Within r²SCAN, Ba₂Sr₇Ca₃ in P2/m, #10 is found to have a hull distance of 58 meV atom⁻¹, a cohesion energy of 1.86 eV per atom, a density of states at the Fermi energy of 0.64 per eV per atom, a band value of the electronic specific heat coefficient of 18.2 mJ/(mol K²) and a theoretical density of 2.48 g/cm3.
Within r²SCAN, iron monosilicide (FeSi) in P2₁/c, #14 is found to have a hull distance of 45 meV atom⁻¹, a cohesion energy of 4.90 eV per atom, a density of states at the Fermi energy of 0.40 per eV per atom, a band value of the electronic specific heat coefficient of 1.90 mJ/(mol K²) and a theoretical density of 6.36 g/cm3. Experimentally, FeSi (cubic, P213) has a Sommerfeld coefficient of 5.1 mJ/(mol K²) (linear term below 0.1 K, from defect-induced carriers) and a density of 6.1 g/cm³ (298 K).
ErCo₁₂B₆ in R3̄m, #166 was studied in r²SCAN, where its hull distance equals 29 meV atom⁻¹, its density of states at the Fermi energy equals 0.59 per eV per atom, its band value of the electronic specific heat coefficient equals 26.6 mJ/(mol K²), its theoretical density equals 8.46 g/cm3 and its net magnetisation without the 4f contribution equals 9.57 μB per formula unit.
Ti₆Al₂N in I4/mmm, #139 was studied in r²SCAN, where its hull distance equals 45 meV atom⁻¹, its cohesion energy equals 5.14 eV per atom, its density of states at the Fermi energy equals 0.87 per eV per atom, its band value of the electronic specific heat coefficient equals 18.45 mJ/(mol K²) and its theoretical density equals 4.34 g/cm3.
FeNiRh₆ in P4/mmm, #123 was studied in r²SCAN, where its hull distance equals 35 meV atom⁻¹, its cohesion energy equals 5.28 eV per atom, its density of states at the Fermi energy equals 1.00 per eV per atom, its band value of the electronic specific heat coefficient equals 18.96 mJ/(mol K²) and its theoretical density equals 11.4 g/cm3.
Within r²SCAN, Zr₂NiSi₃ in Fmmm, #69 is found to have a hull distance of 44 meV atom⁻¹, a cohesion energy of 5.81 eV per atom, a density of states at the Fermi energy of 0.17 per eV per atom, a band value of the electronic specific heat coefficient of 2.34 mJ/(mol K²) and a theoretical density of 5.69 g/cm3.
Within r²SCAN, Sc2NiPd in Fm-3m is found to have a hull distance of 20 meV atom⁻¹, a cohesion energy of 4.87 eV per atom, a density of states at the Fermi energy of 0.62 per eV per atom, a band value of the electronic specific heat coefficient of 5.88 mJ/(mol K²) and a theoretical density of 6.30 g/cm3.
Ca₂Pd₅Au₂In in P4/mbm, #127 was studied in r²SCAN, where its hull distance equals 45 meV atom⁻¹, its cohesion energy equals 4.00 eV per atom, its density of states at the Fermi energy equals 0.32 per eV per atom, its band value of the electronic specific heat coefficient equals 7.6 mJ/(mol K²), its theoretical density equals 9.81 g/cm3 and its heat of formation with spin-orbit effects included equals -0.613 eV per atom.
AgBiCuO₄ in Imma, #74 was studied in r2SCAN+U, where its hull distance equals 61 meV atom⁻¹, its density of states at the Fermi energy equals 0.07 per eV per atom, its band value of the electronic specific heat coefficient equals 1.19 mJ/(mol K²), its theoretical density equals 7.72 g/cm3 and its heat of formation with spin-orbit effects included equals -0.685 eV per atom.
Within r²SCAN, Ti5Ru4Rh in P4/mmm is found to have a hull distance of 3 meV atom⁻¹, a cohesion energy of 6.24 eV per atom, a density of states at the Fermi energy of 0.39 per eV per atom, a band value of the electronic specific heat coefficient of 9.1 mJ/(mol K²) and a theoretical density of 8.57 g/cm3.
Within r²SCAN, alpha-vanadium hemicarbide (V2C) is found to have a hull distance of 9 meV atom⁻¹, a cohesion energy of 6.22 eV per atom, a density of states at the Fermi energy of 0.46 per eV per atom, a band value of the electronic specific heat coefficient of 3.27 mJ/(mol K²) and a theoretical density of 5.84 g/cm3. As measured, V2C (hexagonal close-packed, P63/mmc) has a density of 5.665 g/cm³. As measured, VC0.5 (alloy, orthorhombic, Pbcn) has a Sommerfeld coefficient of 2.27 mJ/(mol K²).
MgPd₆Au₅ in Immm, #71 was studied in r²SCAN, where its hull distance equals 10 meV atom⁻¹, its cohesion energy equals 3.87 eV per atom, its density of states at the Fermi energy equals 0.45 per eV per atom, its band value of the electronic specific heat coefficient equals 12.8 mJ/(mol K²), its theoretical density equals 14.19 g/cm3 and its heat of formation with spin-orbit effects included equals -0.260 eV per atom.
Within r²SCAN, Mn₄SnS₈ in R3̄m, #166 is found to have a hull distance of 66 meV atom⁻¹, a cohesion energy of 3.82 eV per atom, a density of states at the Fermi energy of 0.45 per eV per atom, a band value of the electronic specific heat coefficient of 13.8 mJ/(mol K²), a theoretical density of 3.69 g/cm3 and a heat of formation with spin-orbit effects included of -0.752 eV per atom.
YHf2Zn6 in P6/mmm was studied in r²SCAN, where its hull distance equals 40 meV atom⁻¹, its cohesion energy equals 3.16 eV per atom, its density of states at the Fermi energy equals 0.45 per eV per atom, its band value of the electronic specific heat coefficient equals 9.54 mJ/(mol K²), its theoretical density equals 8.87 g/cm3 and its heat of formation with spin-orbit effects included equals -0.302 eV per atom.
La₃MgN in Pm3̄m, #221 was studied in r2SCAN+rVV10, where its hull distance equals 0.0 meV atom⁻¹, its cohesion energy equals 4.59 eV per atom, its density of states at the Fermi energy equals 0.85 per eV per atom, its band value of the electronic specific heat coefficient equals 10.05 mJ/(mol K²) and its theoretical density equals 5.49 g/cm3.
Within r²SCAN, CoPdAs₄ in P2/m, #10 is found to have a hull distance of 17 meV atom⁻¹, a cohesion energy of 3.68 eV per atom, a density of states at the Fermi energy of 0.21 per eV per atom, a band value of the electronic specific heat coefficient of 3.00 mJ/(mol K²) and a theoretical density of 7.55 g/cm3.
MgRhSb in F-43m was studied in r²SCAN, where its hull distance equals 31 meV atom⁻¹, its cohesion energy equals 3.81 eV per atom, its density of states at the Fermi energy equals 0.56 per eV per atom, its band value of the electronic specific heat coefficient equals 3.93 mJ/(mol K²), its theoretical density equals 6.93 g/cm3 and its heat of formation with spin-orbit effects included equals -0.570 eV per atom.
Sc₃Rh₃Ge₂As in P6̄2m, #189 was studied in r²SCAN, where its hull distance equals 64 meV atom⁻¹, its cohesion energy equals 5.41 eV per atom, its density of states at the Fermi energy equals 0.39 per eV per atom, its band value of the electronic specific heat coefficient equals 8.28 mJ/(mol K²) and its theoretical density equals 7.46 g/cm3.
Within r²SCAN, Ca₂Cu₃Si₅ in Ibam, #72 is found to have a hull distance of 51 meV atom⁻¹, a cohesion energy of 4.27 eV per atom, a density of states at the Fermi energy of 0.22 per eV per atom, a band value of the electronic specific heat coefficient of 5.3 mJ/(mol K²) and a theoretical density of 4.22 g/cm3.
Ti₃Nb₃Sn₂ in Pmm2, #25 was studied in r²SCAN, where its hull distance equals 56 meV atom⁻¹, its cohesion energy equals 5.25 eV per atom, its density of states at the Fermi energy equals 1.10 per eV per atom, its band value of the electronic specific heat coefficient equals 20.80 mJ/(mol K²), its theoretical density equals 7.44 g/cm3 and its heat of formation with spin-orbit effects included equals -0.270 eV per atom.
Within r²SCAN, orthorhombic gadolinium barium copper oxide (Ba2GdCu3O7) is found to have a hull distance of 6 meV atom⁻¹, a cohesion energy of 5.08 eV per atom, a density of states at the Fermi energy of 0.20 per eV per atom, a band value of the electronic specific heat coefficient of 6.2 mJ/(mol K²) and a theoretical density of 7.02 g/cm3.
Within r²SCAN, Au₆Zn₂Ga in C2/m, #12 is found to have a hull distance of 46 meV atom⁻¹, a cohesion energy of 3.05 eV per atom, a density of states at the Fermi energy of 0.28 per eV per atom, a band value of the electronic specific heat coefficient of 5.94 mJ/(mol K²), a theoretical density of 15.26 g/cm3 and a heat of formation with spin-orbit effects included of -0.135 eV per atom.
Pu2C3-type lutetium sesquicarbide (Lu2C3) was studied in r²SCAN, where its hull distance equals 112 meV atom⁻¹, its cohesion energy equals 6.67 eV per atom, its density of states at the Fermi energy equals 0.23 per eV per atom, its band value of the electronic specific heat coefficient equals 2.70 mJ/(mol K²) and its theoretical density equals 10.13 g/cm3. As measured, it has a density of 9.88 g/cm³ (Pu2C3 type, X-ray density; prepared at 70 kbar, 1300 C, X-ray diffraction).
Sc₂Cu₂Ag in P4/mbm, #127 was studied in r²SCAN, where its hull distance equals 32 meV atom⁻¹, its cohesion energy equals 3.98 eV per atom, its density of states at the Fermi energy equals 0.75 per eV per atom, its band value of the electronic specific heat coefficient equals 8.80 mJ/(mol K²) and its theoretical density equals 6.28 g/cm3.
Within r²SCAN, TiCoCu in Cmcm, #63 is found to have a hull distance of 64 meV atom⁻¹, a cohesion energy of 4.64 eV per atom, a density of states at the Fermi energy of 0.28 per eV per atom, a band value of the electronic specific heat coefficient of 1.95 mJ/(mol K²) and a theoretical density of 7.51 g/cm3.
Within r²SCAN, Y₆Rh₂Ge in Immm, #71 is found to have a hull distance of 79 meV atom⁻¹, a cohesion energy of 5.03 eV per atom, a density of states at the Fermi energy of 0.58 per eV per atom, a band value of the electronic specific heat coefficient of 12.42 mJ/(mol K²) and a theoretical density of 5.89 g/cm3.
Pd5IrTe12 in C2/m was studied in r2SCAN+rVV10, where its hull distance equals 32 meV atom⁻¹, its cohesion energy equals 3.64 eV per atom, its density of states at the Fermi energy equals 0.39 per eV per atom, its band value of the electronic specific heat coefficient equals 16.4 mJ/(mol K²), its theoretical density equals 8.13 g/cm3 and its heat of formation with spin-orbit effects included equals -0.315 eV per atom.
Within r2SCAN+U, Bi₂MgCoO₆ in P2₁/c, #14 is found to have a hull distance of 76 meV atom⁻¹, a density of states at the Fermi energy of 0.33 per eV per atom, a band value of the electronic specific heat coefficient of 7.9 mJ/(mol K²), a theoretical density of 8.74 g/cm3 and a heat of formation with spin-orbit effects included of -1.464 eV per atom.
Within r²SCAN, YScZn₁₀ in Pmmm, #47 is found to have a hull distance of 24 meV atom⁻¹, a cohesion energy of 2.20 eV per atom, a density of states at the Fermi energy of 0.30 per eV per atom, a band value of the electronic specific heat coefficient of 8.5 mJ/(mol K²) and a theoretical density of 6.78 g/cm3.
Zr₃NbGa₂C₂ in P3m1, #156 was studied in r²SCAN, where its hull distance equals 43 meV atom⁻¹, its cohesion energy equals 6.32 eV per atom, its density of states at the Fermi energy equals 0.37 per eV per atom, its band value of the electronic specific heat coefficient equals 6.88 mJ/(mol K²) and its theoretical density equals 6.75 g/cm3.
Within r²SCAN, Y₂Ru₂Si in C2/c, #15 is found to have a hull distance of 43 meV atom⁻¹, a cohesion energy of 5.72 eV per atom, a density of states at the Fermi energy of 0.43 per eV per atom, a band value of the electronic specific heat coefficient of 5.10 mJ/(mol K²) and a theoretical density of 6.91 g/cm3.
Within r²SCAN, Hf6PtSn2 in P-62m is found to have a hull distance of 0.0 meV atom⁻¹, a cohesion energy of 6.16 eV per atom, a density of states at the Fermi energy of 0.59 per eV per atom, a band value of the electronic specific heat coefficient of 12.51 mJ/(mol K²), a theoretical density of 13.04 g/cm3 and a heat of formation with spin-orbit effects included of -0.568 eV per atom.